Calculations on NbCrO$_{4}$ (I4$_{1}$md, No. 109) with the RPA on the spins' coupling (on r²SCAN+U's orbitals) (remark: too small to rank the orders) yield a FM stabilisation energy in the random-phase approximation (RPA) of 0.0 meV per magnetic atom.